Simulation summary

formula; symmetry; case; theory; remark; result
beta-InSe; -; H_i; r2SCAN+rVV10 with HSE06 band edges; -; "ZPL energy for electron capture by the 0 charge state 0.74 eV; Franck–Condon shift for electron capture at charge 0 0.27 eV; mean energy of the phonons coupled to electron capture by a center of charge 0 40 meV; lower-bound Huang-Rhys factor for capture of an electron by the defect with charge 0 6.7; classical CC-diagram barrier to nonradiative electron trapping by a defect of charge 0 0.21 eV; luminescence peak if a centre of charge 0 captures an electron radiatively 0.47 eV"
W2MoSe6; P-6m2, #187; V_Se, site 2h at 1/3 2/3 0.41; r2SCAN+rVV10 with HSE06 band edges; further charges may be stable; "number of unpaired electrons (q = 0) 0.00; number of unpaired electrons (q = -1) 1"
YRh4ZnGa2; P4/mmm; -; r2SCAN meta-GGA; -; "magnitude of e²qQ/h at the Zn site 0.675 MHz; frequency of the uppermost Zn NQR line 0.203 MHz"
ZrCu4Zn8; I4/mmm, #139; -; r2SCAN meta-GGA; -; N(EF) 0.32 per eV per atom
BaFeC; P4/nmm, #129; -; r2SCAN+SOC; -; "MAE density 0.56 MJ/m³; magnetic anisotropy energy (MAE) 0.21 meV per magnetic atom"
ZrTaVO6; P42nm, #102; -; HSE06 hybrid DFT; -; "theoretical min. direct gap 3.00 eV; theoretical Eg (with SOC) 2.99 eV"
La2Ir2Te; P63/mmc, #194; -; r2SCAN+rVV10; -; "Re(ε) at 633 nm 13; imaginary part of the dielectric function at 633 nm 19"
KBaPO4; Pnma, #62; -; r2SCAN meta-GGA; -; "Froehlich coupling parameter of the electron polaron 3.36; electron polaron binding energy Ep 152 meV; electron polaron mass 1.0 m0; mean energy of the longitudinal polar phonons 43 meV"
orthorhombic GeSe(100) on hexagonal Ba4Ta2O9(0001); -; -; r2SCAN+rVV10; -; "interfacial work of separation 0.229 J/m2; smallest cross-interface atomic separation 3.31 Å; interface dipole potential 0.553 eV"
Ni3Rh3Se8; R-3m; -; r2SCAN meta-GGA; -; "mean atoms-in-molecules (AIM) charge on Ni 0.43 e; mean atoms-in-molecules (AIM) charge on Rh 0.32 e; mean atoms-in-molecules (AIM) charge on Se -0.28 e"
NaAlTe2; I4/mcm, #140; -; B3LYP; -; average volume per atom 31.5 Å³/atom
TaN(10-10) (P-6m2) on trigonal Te(10-10); -; -; r2SCAN+rVV10; -; "smallest cross-interface atomic separation 2.70 Å; interface dipole potential 0.602 eV"
KAg2InCl6; R3; -; r2SCAN+rVV10; -; "energy above the convex hull 35 meV/atom; cohesive energy 3.08 eV/atom; ρ 3.77 g/cm3"
Nb3GaSi; Cmmm, #65; -; r2SCAN meta-GGA; -; "smallest gallium–gallium separation d_min 2.43 Å; smallest silicon–silicon separation d_min 2.43 Å; distance between the nearest niobium and silicon atoms 2.56 Å; distance between the nearest niobium and gallium atoms 2.64 Å"
Mg2ScIn; P4/mmm; -; HSE06 hybrid DFT; -; lowest q = 0 optical phonon frequency ν_opt (minus sign if imaginary) 136.5 cm^-1
PtTe2; P-3m1, #164; -; r2SCAN+D4; -; compression modulus 53 GPa